With r2SCAN+rVV10, we obtain for melt-quenched amorphous AsSe2S2 (remark: a learned potential made the glass) a mean Born charge (As) of 1.66 e, a mean Born charge (S) of -0.54 e and a mean Born charge (Se) of -0.27 e.
Calculations on Y5AgS4 (C2/m) with r2SCAN yield an elastic constant (C11) of 130 GPa, an elastic constant (C12) of 75.7 GPa, an elastic constant (C13) of 53.2 GPa, an elastic constant (C22) of 150 GPa, an elastic constant (C23) of 40.9 GPa and an elastic constant (C33) of 153 GPa.
With r2SCAN and r2SCAN+rVV10, we obtain for Ba2MgAsP (Cmc21) (remark: signs depend on the cell's orientation) an electrons' part of the Pockels coefficient (r33) of -1.26 pm/V, an electrons' part of the Pockels coefficient (r23) of 0.76 pm/V, an electrons' part of the Pockels coefficient (r42) of 0.71 pm/V, an electrons' part of the Pockels coefficient (r13) of 0.71 pm/V and an electrons' part of the Pockels coefficient (r51) of 0.70 pm/V.
With r2SCAN, we obtain for Y2NiAuAl4 (Amm2) a bulk modulus of 97 GPa.
With r2SCAN, we obtain for CaCd2BeO4 (I-42m) a formation energy of -2.0 eV per atom.
Calculations on CaZnAsF (P4/nmm) with r2SCAN+SOC yield a undoped carriers of each sign (900 K) of 1.3e+16 per cm³.
With r2SCAN+rVV10 with HSE06 band edges, we obtain for Nb on Sn's site in SnS2 (R-3m) (site 6c at 0 0 0.44) a transition level above valence band (+1/0) of 1.23 eV, a transition level below conduction band (+1/0) of 1.03 eV, a transition level above valence band (0/-1) of 2.05 eV and a transition level below conduction band (0/-1) of 0.21 eV.
Calculations on Ba4Pt3Ag (Pmm2) with r2SCAN yield a unscreened plasma energy of free electrons of 2.94 eV, a least unscreened plasma energy over polarisations of 2.42 eV, a lowest plasmon of 8.58 eV, a sunlight absorbed by an opaque piece of 57 %, a daylight through a 10 nm film of 36 % and a width of hyperbolic range of 0.00 eV.
With HSE06, we obtain for Ni2PdPtTe6 (R3) a calculated band gap of 0.0 eV.
With r2SCAN, we obtain for Mn2Co4GaGe (R-3m) an electrons per atom (filled shells, Mn 3d) of 5.8, a band centre from the Fermi level (filled shells, Mn 3d) of -2.27 eV, an electrons per atom (filled shells, Co 3d) of 8.0, a band centre from the Fermi level (filled shells, Co 3d) of -1.78 eV, an electrons per atom (filled shells, Ga 4s) of 1.2 and a band centre from the Fermi level (filled shells, Ga 4s) of -7.65 eV.
Calculations on SrPdPtBi2 (P2_1/m) with r2SCAN+rVV10 yield a bulk modulus of 81 GPa.
Calculations on TiAgZn4 (P4/mmm) with r2SCAN yield an interband ε2 (0.5 eV) of 64, an interband ε2 (0.75 eV) of 31, an interband ε2 (1 eV) of 31, an interband ε2 (1.25 eV) of 28, an interband ε2 (1.5 eV) of 26 and an interband ε2 (2 eV) of 23.